Computed values

DFT (r2SCAN) run on Ga6Mg5Sc (Immm) finished: energy above hull = 57 meV/atom, cohesive energy = 2.69 eV/atom, states at Fermi level = 0.34 per eV per atom, unenhanced Sommerfeld coefficient = 9.7 mJ/(mol K²), density = 4.41 g/cm³
DFT (r2SCAN) run on InCdSbSe (R3m) finished: lowest optical phonon at the zone centre (negative if imaginary) = 33.78 cm⁻¹, mean linear thermal expansion coefficient at 300 K = 6.758 10⁻⁶/K, mean Grüneisen parameter at 300 K = 0.755, heat capacity at constant pressure at 300 K = 97.04 J/(mol K), entropy at 298.15 K = 173.80 J/(mol K)
r2SCAN+rVV10 run on La4SbTe3 (Cmmm) finished: energy above hull = 0.0 meV/atom, cohesive energy = 5.19 eV/atom, states at Fermi level = 0.54 per eV per atom, unenhanced Sommerfeld coefficient = 10.16 mJ/(mol K²), density = 6.47 g/cm³, formation energy with spin-orbit coupling = -1.784 eV/atom
PBEsol+DMFT run on CuNiRhZr (Pmmm), +4.5% strain along the [001] axis, no transverse cell relaxation finished: electronic heat capacity coefficient γ = 1.768 mJ/(mol K²)
DFT (r2SCAN) run on MgB4 (Pnma) finished: isochoric heat capacity (50 K) = 4.0 J/(mol K), isochoric heat capacity (100 K) = 16.0 J/(mol K), isochoric heat capacity (200 K) = 44.0 J/(mol K), isochoric heat capacity (298 K) = 68.0 J/(mol K), isochoric heat capacity (600 K) = 103.5 J/(mol K), isochoric heat capacity (1000 K) = 116.0 J/(mol K) [experimental value: heat capacity 70.35 J/(mol K) (299.53 K, corrected for impurities)]
DFT (r2SCAN) run on Cu3Rh3S8 (R-3m) finished: energy above hull = 37 meV/atom, cohesive energy = 4.15 eV/atom, states at Fermi level = 0.88 per eV per atom, unenhanced Sommerfeld coefficient = 29.1 mJ/(mol K²), density = 5.34 g/cm³
PBEsol+DMFT run on CuAu2Ti (P4mm) finished: electronic heat capacity coefficient γ = 19.568 mJ/(mol K²)
DFT (r2SCAN) run on AlNbHf (Imma) finished: energy above hull = 59 meV/atom, cohesive energy = 5.76 eV/atom, states at Fermi level = 0.89 per eV per atom, unenhanced Sommerfeld coefficient = 6.33 mJ/(mol K²), density = 8.77 g/cm³, formation energy with spin-orbit coupling = -0.303 eV/atom